Calculated properties

Compound & Symmetry & Method & Result & observed \\
\hline
ordered SrGa$_{1.5}$Al$_{0.5}$ & P$\bar{6}$m2 & DFT (r2SCAN) & modulus of rigidity (G) 34.9 GPa; Young modulus 83.7 GPa; Poisson's ratio 0.20; crystallographic density D$_{x}$ 4.34 g/cm3; bulk modulus 44.9 GPa; elastic anisotropy index Aᵁ 0.27 & - \\
RbRhSe$_{2}$ & R$\bar{3}$m & DFT (r2SCAN) & modulus of rigidity (G) 31.7 GPa; Young modulus 80.5 GPa; Poisson's ratio 0.27; crystallographic density D$_{x}$ 5.97 g/cm3; bulk modulus 57.1 GPa; elastic anisotropy index Aᵁ 1.4 & - \\
MgSn$_{3}$Sb$_{4}$ & Pm$\bar{3}$m & DFT (r2SCAN) & modulus of rigidity (G) 20 GPa; Young modulus 54 GPa & - \\
LaIr2SnGe & P4/nmm & DFT (r2SCAN) & modulus of rigidity (G) 39.9 GPa; Young modulus 110 GPa; Poisson's ratio 0.37; crystallographic density D$_{x}$ 11.6 g/cm3; bulk modulus 146 GPa; elastic anisotropy index Aᵁ 0.26 & - \\
Cs$_{2}$LiCu$_{5}$Se$_{6}$ & P4$_{2}$/nnm & DFT (r2SCAN) & modulus of rigidity (G) 17 GPa; Young modulus 45 GPa & - \\
LiAgC$_{2}$ & P$\bar{6}$m2 & DFT (r2SCAN) & modulus of rigidity (G) 19.3 GPa; Young modulus 50.6 GPa; Poisson's ratio 0.31; crystallographic density D$_{x}$ 3.52 g/cm3; bulk modulus 27.5 GPa; elastic anisotropy index Aᵁ 27 & - \\
CaNiSn$_{3}$ & I4mm & DFT (r2SCAN) & modulus of rigidity (G) 19.5 GPa; Young modulus 53.4 GPa; Poisson's ratio 0.37; crystallographic density D$_{x}$ 6.37 g/cm3; bulk modulus 67.0 GPa; elastic anisotropy index Aᵁ 0.30 & - \\
Mg$_{3}$Se$_{2}$S & Cc & DFT (r2SCAN) & modulus of rigidity (G) 19 GPa; Young modulus 50 GPa & - \\
Ti$_{2}$PdGe$_{2}$ & C2/m & DFT (r2SCAN) & modulus of rigidity (G) 51.3 GPa; Young modulus 138 GPa; Poisson's ratio 0.34; crystallographic density D$_{x}$ 7.21 g/cm3; bulk modulus 147 GPa; elastic anisotropy index Aᵁ 0.96 & - \\
Cu$_{2}$TiTe$_{3}$ & C2/m & DFT (r2SCAN) & modulus of rigidity (G) 27.5 GPa; Young modulus 68.7 GPa; Poisson's ratio 0.25; crystallographic density D$_{x}$ 6.51 g/cm3; bulk modulus 43.7 GPa; elastic anisotropy index Aᵁ 0.36 & - \\
hexagonal ZnIn$_{2}$S$_{4}$ & P$\bar{3}$m1 & r2SCAN+rVV10 & modulus of rigidity (G) 16.4 GPa; Young modulus 43.1 GPa; Poisson's ratio 0.32; crystallographic density D$_{x}$ 4.34 g/cm3; bulk modulus 33.6 GPa; elastic anisotropy index Aᵁ 2.9 & ZnIn2S4 (layered hexagonal): density 4.38 g/cm³ \\
KInSb$_{3}$P & Pnma & DFT (r2SCAN) & modulus of rigidity (G) 17 GPa; Young modulus 42 GPa & - \\
Mg$_{2}$RhAu$_{6}$ & C2/m & DFT (r2SCAN) & modulus of rigidity (G) 36.2 GPa; Young modulus 99.8 GPa; Poisson's ratio 0.38; crystallographic density D$_{x}$ 14.6 g/cm3; bulk modulus 134 GPa; elastic anisotropy index Aᵁ 0.78 & - \\
FePdOTe & P4/nmm & DFT (r2SCAN) & modulus of rigidity (G) 25.6 GPa; Young modulus 69.8 GPa; Poisson's ratio 0.36; crystallographic density D$_{x}$ 7.52 g/cm3; bulk modulus 79.7 GPa; elastic anisotropy index Aᵁ 11 & - \\
MgZnSe2 & Pmn21 & r2SCAN+rVV10 & modulus of rigidity (G) 21.5 GPa; Young modulus 57.4 GPa; Poisson's ratio 0.34; crystallographic density D$_{x}$ 4.25 g/cm3; bulk modulus 58.2 GPa; elastic anisotropy index Aᵁ 0.13 & - \\
TbAgOSe & P4/nmm & DFT (r2SCAN) & modulus of rigidity (G) 40 GPa; Young modulus 103 GPa & - \\